PBEsol gives ZnHg$_3$Cd$_4$Te$_8$ [C2] a cell volume of 1072 Å³ and a number of atoms in the cell of 32. HSEsol gives CuCdGaS$_3$ [Cm] a conventional cell volume of 486.5 Å³ and a number of formula units Z of 4. PBEsol predicts that Zn$_2$GeSn$_3$O$_6$ [Cm] has a cell volume V of 387.7 Å³ and a number of atoms in the cell of 24. r2SCAN predicts that La4Ga3 [R-3] has a unit cell volume (hexagonal axes) of 1175 Å³, a number of formula units Z of 6 and a volume per atom of 27.98 Å³. r2SCAN gives EuIrAs [I4$_1$md] a unit-cell volume of 259.2 Å³ and a number of atoms in the cell of 12. r2SCAN predicts that BaCoSn$_3$ [I4mm] has a unit cell volume of 253.3 Å³ and a number of atoms in the cell of 10. r2SCAN predicts that Ti4AlSn [C2/m] has a cell volume (Z = 2) of 209.3 Å³. r2SCAN gives Ca7ZrIrZn [Cmcm] a unit cell volume of 1381 Å³, a number of atoms in the cell of 40 and a volume per atom of 34.52 Å³. r2SCAN gives MnIr$_2$Ga [P4/mmm] a conventional cell volume of 55.21 Å³ and a number of formula units Z of 1. r2SCAN predicts that Cu2BeSiTe4 [I-4] has a volume of the unit cell of 400.6 Å³ and a number of formula units Z of 2. r2SCAN gives NbVGeC [P-3m1] a unit cell volume of 104.7 Å³ and a number of formula units Z of 2. r2SCAN gives Gd(NO3)(OH)2 [P21] a unit cell volume of 182.3 Å³, a number of atoms in the cell of 18 and a volume per atom of 10.13 Å³. RPBE predicts that Ga2Sn2S5 [Pna21] has a volume of the conventional unit cell (Z = 4) of 973.8 Å³. PBEsol gives Rb$_5$H$_4$Cl [Immm] a cell volume V (20 atoms) of 568.8 Å³. optB88-vdW predicts that In$_3$Al$_3$P$_2$As$_4$ [P3m1] has a unit cell volume (12 atoms) of 303.6 Å³ and a volume per atom of 25.30 Å³. LDA predicts that PtS$_2$ (platinum disulfide) [P$\bar{3}$m1] has a unit-cell volume of 50.18 Å³, a number of formula units Z of 1 and a volume per atom of 16.73 Å³. HSE06 gives CdGaAsS [R3m] a cell volume V (hexagonal axes) of 289.0 Å³, a number of formula units Z of 3 and a volume per atom of 24.08 Å³. r2SCAN predicts that EuGaSn [P6$_3$/mmc] has a unit cell volume (12 atoms) of 320.0 Å³. HSE06 predicts that NaSr$_4$Ta$_3$O$_{12}$ [Im$\bar{3}$m] has a conventional cell volume of 536.2 Å³ and a number of atoms in the cell of 40. r²SCAN+rVV10 gives Rb2VRh3As4 [Cmme] a unit cell volume (Z = 4) of 905.6 Å³ and a volume per atom of 22.64 Å³. AM05 gives Pt$_2$NiTe$_6$ [P$\bar{3}$1m] a volume of the conventional unit cell (Z = 1) of 216.7 Å³. r2SCAN gives Ru$_2$HfGa [R$\bar{3}$m] a unit cell volume (hexagonal axes) of 364.3 Å³ and a number of atoms in the cell of 24. r²SCAN+U gives Ca$_3$Mg$_2$Fe(CO$_3$)$_6$ [P$\bar{1}$] a volume of the conventional unit cell of 322.5 Å³, a number of formula units Z of 1 and a volume per atom of 10.75 Å³. r2SCAN gives FeBiO [R$\bar{3}$m] a volume of the unit cell (hexagonal axes) of 322.7 Å³ and a number of formula units Z of 6.